1. perovskite CsCaH3 (space group Pm-3m): r²SCAN atomic volume 19.5 Å³/atom
2. hexagonal Au₆La₂Ba (space group P6/mmm): r²SCAN atomic volume 25.4 Å³/atom